Q: What does PBEsol give for Au2Cu2SnSb (space group I4mm, #107)?
A: The bulk modulus B_0 is 109 GPa.

Q: What does r2SCAN+rVV10 with HSE06 band edges give for Te-site F in Ge4Te3Se (space group R3m, #160) (in the growth environment that most promotes this defect)?
A: The energy of formation for net charge +1 with the electron chemical potential at the VBM is 0.94 eV, the energy of formation for net charge 0 with the electron chemical potential at the VBM is 0.79 eV and the energy of formation for net charge -1 with the electron chemical potential at the VBM is 0.79 eV.

Q: What does r2SCAN give for Ag8Zn2Sn (space group C2/m)?
A: The Im ε_inter at ħω = 3 eV is 6.7 and the Im ε_inter at ħω = 5 eV is 3.3.

Q: What does r2SCAN give for an amorphous Hf0.5Sr0.5O1.09N0.27/4H-SiC stack (remark: a learned potential made the glass)?
A: The mass density of the insulator is 6.482 g/cm3 and the electronic contribution to the insulator's dielectric constant is 3.843.

Q: What does r2SCAN+rVV10 give for Be3SiAs2Te2 (space group I-42d, #122)?
A: The aa component of the lattice thermal conductivity tensor at 300 K (BTE with r2SCAN force constants) is 27.23 W/m-K, the lattice thermal conductivity along the b axis at 300 K (BTE, r2SCAN) is 27.23 W/m-K, the c-axis lattice thermal conductivity at 300 K from the Boltzmann transport equation with r2SCAN is 22.68 W/m-K, the MFP below which phonons contribute 50% of κ_lat at 300 K (r²SCAN, BTE) is 425.6 nm, the r2SCAN-BTE orientationally averaged lattice thermal conductivity at 300 K in the isotopically pure limit is 29.44 W/m-K and the four-phonon contribution to the total scattering rate of heat-carrying phonons at 300 K (BTE, r2SCAN) is 4.9 %.

Task: estimate the r2SCAN result for BaSmFe2O5 (space group P4/mmm).
Answer: enthalpy of formation -2.46 eV per atom

Q: What does r2SCAN with HSE06 band edges give for P-site Si in AlGeP (space group P3m1, #156) (Wyckoff position 1c at (2/3, 1/3, 0.41), chemical potential limit giving the lowest defect formation energy)?
A: The formation energy (E_F = E_g/2) is 0.26 eV.

Q: What does r2SCAN+U give for Mg2CrO4 (space group C2/c, #15)?
A: The N_V (300 K) is 2.3e+20 per cm³, the energy offset ΔE to the next same-spin valence band is 0.10 eV and the absolute energy difference between the majority- and minority-spin VBMs is 0.91 eV.